First-principles data

Compound  Space group  Case  Method  Result
Pd4Pt5  I4/mmm  -  G0W0 from r2SCAN  τ_e at 2 eV (G₀W₀) 6.0 fs; electron inelastic mean free path λ at 2 eV in the G0W0 approximation 7.7 nm; electron inelastic mean free path λ at 5 eV in the G0W0 approximation 3.02 nm; τ_h at 2 eV (G₀W₀) 2.1 fs; hole IMFP at 2 eV (G0W0) 1.0 nm
LiHf3N4  I4/mmm  -  G0W0 from r2SCAN  τ_e at 2 eV (G₀W₀) 6.8 fs; electron inelastic mean free path λ at 2 eV in the G0W0 approximation 5.8 nm; electron inelastic mean free path λ at 5 eV in the G0W0 approximation 1.2 nm; τ_h at 2 eV (G₀W₀) 31.2 fs; hole IMFP at 2 eV (G0W0) 9.6 nm
Au5Zn4Al  P4/mmm  start: r²SCAN  G0W0 from r2SCAN  τ_e at 2 eV (G₀W₀) 22.5 fs; electron inelastic mean free path λ at 2 eV in the G0W0 approximation 23.6 nm; τ_h at 2 eV (G₀W₀) 16.3 fs; hole IMFP at 2 eV (G0W0) 16.9 nm; electron inelastic mean free path λ at 5 eV in the G0W0 approximation 5.1 nm
SbTe4  C2/m  -  G0W0 from r2SCAN  τ_e at 2 eV (G₀W₀) 6.9 fs; electron inelastic mean free path λ at 2 eV in the G0W0 approximation 4.6 nm; electron inelastic mean free path λ at 5 eV in the G0W0 approximation 3.6 nm; τ_h at 2 eV (G₀W₀) 6.9 fs; hole IMFP at 2 eV (G0W0) 6.9 nm
ZrNb2N2  R-3m  -  G0W0 from r2SCAN  τ_e at 2 eV (G₀W₀) 7.0 fs; electron inelastic mean free path λ at 2 eV in the G0W0 approximation 3.3 nm; electron inelastic mean free path λ at 5 eV in the G0W0 approximation 0.7 nm; τ_h at 2 eV (G₀W₀) 8.2 fs; hole IMFP at 2 eV (G0W0) 1.9 nm
AgCd3  P-6m2  -  G0W0 from r2SCAN  τ_e at 2 eV (G₀W₀) 18.4 fs; electron inelastic mean free path λ at 2 eV in the G0W0 approximation 23.6 nm; electron inelastic mean free path λ at 5 eV in the G0W0 approximation 4.7 nm; τ_h at 2 eV (G₀W₀) 11.8 fs; hole IMFP at 2 eV (G0W0) 14.6 nm
Ca4OsN4  P-1  -  G0W0 from r2SCAN  τ_e at 2 eV (G₀W₀) 3.5 fs; electron inelastic mean free path λ at 2 eV in the G0W0 approximation 0.6 nm; electron inelastic mean free path λ at 5 eV in the G0W0 approximation 0.3 nm
Hf2Se3  Cc  -  G0W0 from r2SCAN  τ_e at 2 eV (G₀W₀) 4.1 fs; electron inelastic mean free path λ at 2 eV in the G0W0 approximation 0.8 nm; electron inelastic mean free path λ at 5 eV in the G0W0 approximation 0.4 nm; τ_h at 2 eV (G₀W₀) 15.2 fs; hole IMFP at 2 eV (G0W0) 5.73 nm
TiWN2  P4/mmm  -  G0W0 from r2SCAN  τ_e at 2 eV (G₀W₀) 3.0 fs; electron inelastic mean free path λ at 2 eV in the G0W0 approximation 0.9 nm; electron inelastic mean free path λ at 5 eV in the G0W0 approximation 0.6 nm; τ_h at 2 eV (G₀W₀) 4.0 fs; hole IMFP at 2 eV (G0W0) 3.7 nm
Mo2Co  I4/mcm  start: r²SCAN  G0W0 from r2SCAN  τ_e at 2 eV (G₀W₀) 6.2 fs; electron inelastic mean free path λ at 2 eV in the G0W0 approximation 2.0 nm; τ_h at 2 eV (G₀W₀) 5.0 fs; hole IMFP at 2 eV (G0W0) 1.1 nm; electron inelastic mean free path λ at 5 eV in the G0W0 approximation 1.0 nm
MgPd4Pt  Cmmm  -  G0W0 from r2SCAN  τ_e at 2 eV (G₀W₀) 7.23 fs; electron inelastic mean free path λ at 2 eV in the G0W0 approximation 7.4 nm; electron inelastic mean free path λ at 5 eV in the G0W0 approximation 2.3 nm; τ_h at 2 eV (G₀W₀) 2.1 fs; hole IMFP at 2 eV (G0W0) 0.5 nm
La4C5Cl2  C2/m  -  G0W0 from r2SCAN  τ_e at 2 eV (G₀W₀) 8.0 fs; electron inelastic mean free path λ at 2 eV in the G0W0 approximation 0.4 nm; electron inelastic mean free path λ at 5 eV in the G0W0 approximation 0.2 nm; τ_h at 2 eV (G₀W₀) 2.0 fs; hole IMFP at 2 eV (G0W0) 0.5 nm